Simulation summary

In7Te [Fm-3m, #225] | derived from ABINIT (r2SCAN) and from the RPA on formation and cohesion (on r2SCAN's orbitals) | unsigned error in the DFT E_form relative to RPA 0.01 eV atom⁻¹